Calculated properties

r2SCAN+U run on V2MgCuO6 (Amm2, #38) finished: conventional cell volume = 276.2 Å³, number of atoms in the cell = 20, volume per atom = 13.81 Å³
AM05 run on Sn4Cr (Im-3m, #229) finished: cell volume V (10 atoms) = 243.3 Å³
rev-vdW-DF2 run on Ti2F3Br3 (Amm2, #38) finished: conventional cell volume (16 atoms) = 367.0 Å³, volume per atom = 22.94 Å³
r2SCAN+rVV10 run on CeMgP2O8 (I-4m2, #119) finished: conventional cell volume = 275.0 Å³, number of formula units Z = 2
vdW-DF2 run on Ba2B10O17 (P-1, #2) finished: conventional cell volume = 656.6 Å³, number of formula units Z = 2
DFT (PBE) run on WMn4Co10Ge5 (R-3m) finished: unit-cell volume (hexagonal axes, Z = 3) = 724.8 Å³, volume per atom = 12.08 Å³
PET-MAD-S 1.6 (machine-learned potential) run on BSiSbN4 (R3, #146) finished: unit cell volume (hexagonal axes, 21 atoms) = 307.9 Å³
TM run on GaZnTi2 (P4/mmm, #123) finished: unit-cell volume = 60.24 Å³, number of formula units Z = 1, volume per atom = 15.06 Å³
DFT (PBEsol) run on AgLiTl2I2Cl2 (Pmm2, #25) finished: conventional cell volume (Z = 1) = 241.5 Å³
HSE06 hybrid DFT run on ZnSr2O3 (Immm, #71) finished: unit-cell volume (12 atoms) = 179.3 Å³
r2SCAN+rVV10 run on RbNaPbO3 (C2/c) finished: unit cell volume = 405.8 Å³, number of atoms in the cell = 24, volume per atom = 16.91 Å³
MS2 run on zinc-blende SnC finished: cell volume V = 127.7 Å³, number of atoms in the cell = 8
r2SCAN+rVV10 run on AgAuO2H2 (P1, #1) finished: unit-cell volume (78 atoms) = 875.2 Å³
revTPSS run on zinc-blende GaAs (F-43m) finished: unit cell volume = 182.8 Å³, number of atoms in the cell = 8, volume per atom = 22.85 Å³
HSE06 hybrid DFT run on V2Ru3 (I4/mmm) finished: conventional cell volume (10 atoms) = 134.0 Å³, volume per atom = 13.40 Å³
MACE-MPA-0 (machine-learned potential) run on Hf2PbCaO6 (Pmm2, #25) finished: cell volume (Z = 1) = 143.3 Å³
DFT (PBEsol) run on Ge3C (C2/m) finished: unit-cell volume (16 atoms) = 269.6 Å³
r2SCAN meta-GGA run on La4In3Si (Pmm2) finished: cell volume V (8 atoms) = 251.3 Å³, volume per atom = 31.41 Å³
r2SCAN meta-GGA run on AgHgAsTe3 (Cc) finished: volume of the unit cell = 738.2 Å³, number of atoms in the cell = 24
r2SCAN+rVV10 run on N2H8K10NaZn6RhF28 (P1, #1) finished: volume of the conventional unit cell (Z = 1) = 702.2 Å³
r2SCAN-L run on Fe (Fm-3m, #225) (remark: doubtful: the cell isn't fully relaxed) finished: unit cell volume (4 atoms) = 41.94 Å³, volume per atom = 10.48 Å³
LAK run on Ti3TaC4 (Cmmm, #65) finished: volume of the conventional unit cell (16 atoms) = 170.0 Å³
DFT (PBEsol) run on MgHgH3F (Amm2) finished: unit-cell volume (Z = 2) = 142.7 Å³
r2SCAN meta-GGA run on InGaZnO4 (R3m) finished: unit cell volume (hexagonal axes) = 244.5 Å³, number of atoms in the cell = 21